DFT results

HfSe₂SnTe₂ (P-3m1, #164), uniaxially strained by -3.6% along [0001] / r²SCAN+D3(BJ) / lowest optical phonon at the zone centre (negative if imaginary): 26.95 cm⁻¹
NSc₄Ti₂ (I4/mmm, #139) / PET-OMat-S (machine-learned potential) / lowest optical phonon at the zone centre (negative if imaginary): 79.41 cm⁻¹
Ba₃In₂O₅Se (P4/mmm, #123) / LDA / lowest optical phonon at the zone centre (negative if imaginary): 42.03 cm⁻¹
SOCl₂ (thionyl chloride) (P2₁/m, #11), under an applied pressure of 1 GPa / rVV10 / lowest optical phonon at the zone centre (negative if imaginary): 52.58 cm⁻¹
MnPtS₄ (P2/m, #10) / r²SCAN+rVV10 (remark: not the ground state) / lowest optical phonon at the zone centre (negative if imaginary): 123.8 cm⁻¹
Si3GeC6 (Cm), +1.5% biaxial strain in the (100) plane, other dimensions held / HSE06 / lowest optical phonon at the zone centre (negative if imaginary): 173.6 cm⁻¹
Ir2RhAl3 (Cmmm), +2% biaxial strain in the (001) plane, other dimensions held / PBEsol / lowest optical phonon at the zone centre (negative if imaginary): 100.9 cm⁻¹
AgCsF₆Hf (P312, #149), sheared by +6.75% between the [1-100] and [11-20] axes / PBEsol / lowest optical phonon at the zone centre (negative if imaginary): 29.11 cm⁻¹